First-principles data

Calculations on amorphous GeSbSe (atomic ratio Ge:Sb:Se = 37:5:58) with r2SCAN+rVV10 (remark: a learned potential made the glass) yield a mean Born charge (Ge) of 2.22 e, a mean Born charge (Sb) of 2.67 e and a mean Born charge (Se) of -1.65 e.
Calculations on Ir₂FeMn [P4/mmm] with r2SCAN with spin–orbit coupling yield an orbital moments (spins along c, Mn) of 0.047 μB, an orbital moments (spins along c, Fe) of 0.080 μB and an orbital moments (spins along a, Mn) of 0.065 μB.
With HSE06, we obtain for CuMn₂P₂O₈ [P1̄] a sizes of the largest moments within atomic spheres (Mn) of 4.21 μB and a sizes of the largest moments within atomic spheres (Cu) of 0.75 μB.
Calculations on a Co substitutional on Rh in Cu₂Rh [P3̄m1] (1 in every 9 substituted) with HSEsol yield a density of states within about 0.4 eV of the Fermi level of 0.357 states/eV per atom, a spin polarisation near the Fermi level of -16.78 %, a net spin moment of the cell of 4.026 μB and a largest spin moment on one atom of 2.283 μB.
With r2SCAN, we obtain for AlAsO4 [Cmmm] a mean electron mass of 0.34 m_e.
With r2SCAN, we obtain for Hf6FeAl2 [P-62m] a shear modulus of 64.6 GPa, a Young's modulus of 164 GPa, a Poisson ratio of 0.27, a density of 11.2 g/cm³, a hydrostatic bulk modulus of 117 GPa and a universal anisotropy index of 0.11.
Calculations on Pd₂IrMg₈ [Immm] with r2SCAN yield an electrons per atom (filled shells, Ir 5d) of 8.7, a band centre from the Fermi level (filled shells, Ir 5d) of -2.16 eV, an electrons per atom (filled shells, Pd 4d) of 9.7 and a band centre from the Fermi level (filled shells, Pd 4d) of -3.28 eV.
Calculations on Cu₃In [P6̄m2] with HSE06 yield a calculated band gap of 0.00 eV.
With HSE06, we obtain for SnTiS₄ [P4̄m2] ((2,2) superlattice) a calculated band gap of 1.24 eV.
With r2SCAN, we obtain for Ir₆RhTi [Fm3̄m] an energy of formation of -0.40 eV/atom.
Calculations on UTl₃F₇ [Cm] with r2SCAN+U yield an other spins edge below the valence band top of 2.03 eV and an other spins edge above the conduction band bottom of 0.36 eV.
With HSE06 with spin–orbit coupling, we obtain for conduction-band electrons in PdSrF₄ [I4/mcm] a highest power factor over relaxation time (300 K) of 13 ×10¹⁰ W/(m K² s), a highest power factor over relaxation time (600 K) of 25 ×10¹⁰ W/(m K² s) and a highest power factor over relaxation time (900 K) of 28 ×10¹⁰ W/(m K² s).
With HSE06 with spin–orbit coupling, we obtain for holes in ordered Hg₀.₅Zn₀.₅Te [Cm] a highest power factor over relaxation time (with a coefficient of at least 100 microvolt per K, 300 K) of 4.5 ×10¹⁰ W/(m K² s) and a highest power factor over relaxation time (with a coefficient of at least 100 microvolt per K, 600 K) of 15 ×10¹⁰ W/(m K² s).
With OFR2, we obtain for ordered Ta₀.₅Nb₀.₅FeNi₂ [P4/mmm] ((1,1) superlattice) a density of states within about 0.4 eV of the Fermi level of 0.632 states/eV per atom, a spin polarisation near the Fermi level of -61.68 % and a largest spin moment on one atom of 1.057 μB.
Calculations on Mo₃Ti₄ [C2/m] (under biaxial strain of -3% in the (100) plane) with r2SCAN yield a volume of 15.8 Å³/atom.
Calculations on amorphous InSbSe (atomic ratio In:Sb:Se = 20:48:32) with r2SCAN with HSE06's shift (remark: a learned potential made the glass) yield a refractive index at 1550 nm of 4.995.
With r2SCAN, we obtain for IrFeRbAs₂ [I4̄m2] a plasma frequency of 1.42 eV, a rms Fermi velocity of 3.81 ×10⁵ m/s, a resistivity times mean free path of 98.3 ×10⁻¹⁶ Ω m², a lowest plasma frequency of 1.13 eV, a highest plasma frequency of 1.55 eV and a resistivity times mean free path along best axis of 86.6 ×10⁻¹⁶ Ω m².
Calculations on AuCuTiZr [P4mm] with r2SCAN yield a mean Bader charge (Zr) of 0.77 e, a mean Bader charge (Ti) of 0.96 e, a mean Bader charge (Cu) of -0.52 e and a mean Bader charge (Au) of -1.21 e.
Calculations on the (110) RuSi₂ surface [Cmce] with r2SCAN yield a work function of 4.96 eV.
Calculations on orthorhombic AlInN₂(100) [wurtzite (11-20)] on a tetragonal strontium orthotitanate (001) substrate with r2SCAN+rVV10 yield a work of separation of 2.35 J/m², a shortest distance across of 1.94 Å and an interface dipole of 4.51 eV.
Calculations on In₂CdLiBr₅ [Cmc2₁] with r2SCAN+rVV10 yield an energy above hull of 25 meV/atom, a cohesive energy of 2.78 eV/atom and a density of 4.73 g/cm³.
With HSE06, we obtain for interstitial Ag in amorphous Y2O3 (mean over sites) (remark: this method missed its lab check; a learned potential made the glass) a vertical level above valence band (charge +3 to +2) of 2.85 eV, a vertical level below conduction band (charge +3 to +2) of 2.31 eV, a vertical level above valence band (charge +2 to +1) of 2.60 eV, a vertical level below conduction band (charge +2 to +1) of 2.55 eV, a vertical level above valence band (charge 0 to +1) of 2.26 eV and a vertical level below conduction band (charge 0 to +1) of 2.89 eV.
With r2SCAN, we obtain for Zn₂TaTi [P4/mmm] a magnetisation of 0.16 T and a spin polarisation at Fermi level of 7 %.
With DD-RSH-CAM, we obtain for an O vacancy defect in Y₂Ba₃O₆ [I4/mmm] (Wyckoff position 8g (0, 0.5, 0.08)) (remark: further charges may be stable) a transition level above valence band (+2/+1) of 3.85 eV, a transition level below conduction band (+2/+1) of 1.48 eV, a transition level above valence band (+1/0) of 4.56 eV and a transition level below conduction band (+1/0) of 0.77 eV.
With HSE06 with spin–orbit coupling, we obtain for holes in TiSrGeO₅ [P2₁/c] a highest power factor over relaxation time (300 K) of 19 ×10¹⁰ W/(m K² s), a highest power factor over relaxation time (600 K) of 29 ×10¹⁰ W/(m K² s) and a highest power factor over relaxation time (900 K) of 29 ×10¹⁰ W/(m K² s).
Calculations on CSb₇ [P2/m] with r2SCAN+rVV10 yield a density of 6.37 g/cm³, an energy above competing phases of 86 meV/atom, a cohesive energy of 3.32 eV/atom and a states at Fermi level of 0.07 per eV per atom.
With an estimate of Ce³⁺'s light (r2SCAN+U ΔSCF and a learned potential's force constants), we obtain for YLaI₂Cl₄ [C2] an estimated Stokes shift of Ce³⁺ of 0.13 eV and an estimated width of each of Ce³⁺'s two emission bands at 300 K of 138 meV.
Calculations on C₄H₆O₇Sr [P2₁] with r2SCAN+rVV10 yield an energy above hull of 120 meV/atom, a cohesive energy of 4.93 eV/atom and a density of 2.39 g/cm³.
With r2SCAN+rVV10, we obtain for C₁₄H₁₄Cu₂I₂N₄ [P1̄] an elastic constant (C44) of 7.1 GPa, an elastic constant (C55) of 10.2 GPa, an elastic constant (C66) of 8.0 GPa, an elastic constant (C14) of -0.2 GPa, an elastic constant (C15) of 1.9 GPa and an elastic constant (C16) of 2.9 GPa.
Calculations on Ca4Pd2Zn3 [C2/m] with r2SCAN yield an electrons per atom (filled shells, Pd 4d) of 9.7, a band centre from the Fermi level (filled shells, Pd 4d) of -3.26 eV, an electrons per atom (filled shells, Zn 3d) of 10 and a band centre from the Fermi level (filled shells, Zn 3d) of -7.31 eV.
With r2SCAN, we obtain for La2Pd3InSn4 [P-4m2] a states at the Fermi level of 0.36 per eV per atom.
With r2SCAN, we obtain for SnBeP₂ [I4̄2d] a field gradient Vzz (P) of -8.13 ×10²¹ V/m² and a field gradient's asymmetry (P) of 0.48.